First-principles data

MgH2 (magnesium dihydride) (P-31m, #162), temperature: 300
functional: Boltzmann equation in PET-MAD, on a structure that the potential relaxed and DFT didn't
isotropic average of the lattice thermal conductivity κl at room temperature from MLP-based BTE calculations: 18.36 W/(m K)
maximum directional lattice thermal conductivity κ_lat at room temperature (BTE with MLIP force constants): 18.43 W/(m K)
smallest principal value of the MLIP-based BTE lattice thermal conductivity tensor at room temperature: 18.21 W/(m K)
κph anisotropy ratio (max/min, 300 K, MLFF + BTE): 1.01
orientation-averaged phonon thermal conductivity at room temperature excluding phonon-isotope scattering (BTE with MLIP force constants): 20.06 W/(m K)
MLIP-BTE average phonon linewidth normalized by frequency at room temperature: 1.33 %

Tl4NpO5 (I4/m)
functional: r2SCAN+rVV10
largest local moment: 1.00 Bohr magnetons
magnetization: 0.00 T
magnetic energy difference ΔE = E_other − EFM (lowest-energy other order): -4 meV per magnetic atom

C20H14I2N4O2 (P-1, #2)
functional: r2SCAN+rVV10
shortest H–N bond length: 1.02 Å
shortest C–H bond length: 1.08 Å
first-neighbor distance r(C–C): 1.23 Å
shortest C–O bond length: 1.23 Å
shortest C–N bond length: 1.33 Å
shortest C–I bond length: 2.01 Å

Dy2MnPtO6 (P21/c, #14)
functional: Boltzmann equation in r2SCAN+U
remark: without scattering by spins
ratio of κph along the most conductive direction to that along the least conductive (300 K, Boltzmann equation, r²SCAN+U): 1.27
lattice thermal conductivity along the least conductive direction at room temperature (BTE, r2SCAN+U): 2.53 W/(m K)
average lattice thermal conductivity at room temperature from the Boltzmann transport equation with r2SCAN+U: 2.85 W/(m K)

MnCoAlB2 (Amm2, #38), (010) surface, 10.1 Å slab
functional: HSEsol
theoretical VBM–CBM gap: 0.00 eV

MnGa2Te3S (P1, #1)
functional: r2SCAN+rVV10
B0: 35 GPa

Ba2ZrO4 (Pbam, #55)
functional: HSE06
theoretical VBM–CBM gap: 4.46 eV

La2Ni3IrGe4 (P-4m2, #115)
functional: r2SCAN
iridium site moment: 0.15 Bohr magnetons

LuHCl (R-3m)
functional: r2SCAN+rVV10
imaginary part of the dielectric constant due to interband transitions at 0.5 eV: 2.2
imaginary part of the dielectric constant due to interband transitions at 0.75 eV: 5.9
imaginary part of the dielectric constant due to interband transitions at 1 eV: 4.7
imaginary part of the dielectric constant due to interband transitions at 1.25 eV: 4.1
imaginary part of the dielectric constant due to interband transitions at 1.5 eV: 3.7
imaginary part of the dielectric constant due to interband transitions at 2 eV: 4.1

amorphous Te0.72Ge0.2Se0.08
functional: r2SCAN+rVV10
remark: a learned potential made the glass
εs: 29.6

Ca5Co2N6 (C2/c)
functional: r2SCAN
electron effective mass at 8° from the normal to the ab plane: 3.8 m_e
electron effective mass along [010]: 4.6 m_e
conduction-band effective mass at 8° from the a axis: 10 m_e

Hf3Ni2AuZn3 (P-62m)
functional: r2SCAN
electric field gradient Vzz at Ni: 6.78 ×10²¹ V/m²
Ni quadrupolar asymmetry parameter ηQ: 0.00

In0.625Al0.1875Ga0.1875As–In0.4375Al0.375Ga0.1875As heterointerface, strained to InP (001)
functional: HSE06 with spin–orbit coupling
conduction band discontinuity ΔEc (positive if higher in In0.4375Al0.375Ga0.1875As): 0.247 eV
valence band discontinuity ΔEv (positive if higher in In0.625Al0.1875Ga0.1875As): 0.0967 eV
theoretical bandgap of In0.625Al0.1875Ga0.1875As: 0.856 eV
theoretical bandgap of In0.4375Al0.375Ga0.1875As: 1.20 eV

Cs2CaZn2S4 (C2/m)
functional: HSE06
remark: doubtful
reciprocal of the direction-averaged inverse hole effective mass: 0.842 m_e

LiY2FeO6 (R-3, #148)
functional: r2SCAN+U
E above hull: 56 meV/atom
mass per unit volume: 5.39 g cm⁻³

ordered Ba0.5Ca0.5ZnGa (P-3m1, #164), substitutional Cd on the Ga site (Cd_Ga), substitution level 1/8
functional: PBEsol
ΔE_sub: 0.44 eV

MgCoPd6 (P4/mmm, #123)
functional: r2SCAN
cobalt 3d occupation number per atom: 7.5
EF-referenced center of mass of the occupied Co 3d partial DOS: -2.79 eV
palladium 4d occupation number per atom: 9.4
EF-referenced center of mass of the occupied Pd 4d partial DOS: -2.71 eV

FrNiO2 (Cmce, #64)
functional: r2SCAN
E_form: -1.21 eV per atom

Ge(BF4)2 (C2/m, #12)
functional: r2SCAN+rVV10
remark: elastically unstable
C11: 73.2 GPa
C12: 15.4 GPa
C13: 47.7 GPa
C22: 50.4 GPa
C23: 31.7 GPa
C33: 118 GPa

BaMg2InGa (I4mm)
functional: r2SCAN
volume-normalized absorption cross section of a small nanosphere in water (400–700 nm): 21 μm²/μm³
volume-normalized absorption cross section of a small nanosphere in water (700–1350 nm): 6.5 μm²/μm³

RhSnTe (P21/c, #14), evaluated at temperature T = 600 K
functional: r2SCAN
phonon frequency below which 50% of the heat is carried: 53 cm⁻¹
phonon frequency below which 90% of the heat is carried: 122 cm⁻¹

CePtGa (Pnma, #62)
functional: r2SCAN
shear modulus μ: 27.9 GPa
modulus of elasticity in tension: 76.7 GPa
Poisson's ratio: 0.37
mass per unit volume: 10.8 g cm⁻³
bulk modulus under hydrostatic loading: 99.1 GPa
elastic anisotropy index Aᵁ: 0.69

Cs2BeCrSe4 (Fddd, #70)
functional: r2SCAN+rVV10
conduction-band density-of-states effective mass: 4.0 m_e
Nc at room temperature: 2e+20 cm⁻³
energy offset of the next same-spin conduction band: 0.00 eV
energy offset to the CBM of the other spin channel: 1.09 eV
effective mass of a hole (m*h): 3.3 m_e
m*_DOS,h: 3.0 m_e

C3H6KNO5 (P21/c)
functional: r2SCAN+rVV10
valence-band hole effective mass at an angle of 6° to a: 2.3 m_e
hole effective mass at 6 degrees from the direction perpendicular to the ab plane: 27 m_e

F-43m CdSe(110) on I-42d CuGaTe2(110)
functional: HSE06
valence band discontinuity ΔEv (positive if higher in CdSe): -1.19 eV

Ag2PdIrF8 (P-1, #2)
functional: r2SCAN
mean force-constant self-term for Ag: 61 N/m
mean force-constant self-term for Pd: 327 N/m
mean force-constant self-term for Ir: 754 N/m
mean force-constant self-term for F: 135 N/m

m-hafnium dioxide, vacancy-S pair (Va_Hf–S_O)
functional: HSE06
remark: S_O–v_Hf(0) can rearrange into a lower defect; S_O–v_Hf can rearrange into a lower defect
metastable trap level Et − Ev (0/-1): 3.70 eV
metastable trap depth Ec − Et (0/-1): 1.99 eV

Na5Ca7Co4N12 (Pm, #6), neutral vacant N site (Va_N), N-rich regime
functional: PBEsol
ΔEf: 0.33 eV

YNi2Al2 (P4/nmm, #129)
functional: r2SCAN
remark: metallic, and in good metals electrons carry most of the heat
bulk-to-shear modulus ratio: 4.12
compressional wave velocity: 5.34 km/s
transverse elastic wave velocity vt: 2.29 km/s
mean sound speed: 2.58 km/s
TD: 304 K
theoretical minimum κL: 0.86 W/(m K)

Ca7IrN6 (Ibam, #72)
functional: r2SCAN
N a-axis RMS displacement at 298 K: 0.083 Å
u_rms(N) along b at 298 K: 0.084 Å
rms displacement of N along c at 298 K: 0.095 Å

CuTaWO7 (P21/c, #14)
functional: r2SCAN+rVV10
volume: 11.1 Å3/atom

Sc3ZrSb2 (P-4m2, #115)
functional: r2SCAN
Drude plasma energy ħΩ_p: 2.39 eV
root mean square (RMS) electron velocity on the Fermi surface: 2.76 ×10⁵ m/s
resistivity–mean free path product (ρλ): 24.5 ×10⁻¹⁶ Ω m²
lowest plasma frequency ωp: 1.62 eV
max. plasma freq.: 2.69 eV
resistivity × MFP along the best axis: 19.5 ×10⁻¹⁶ Ω m²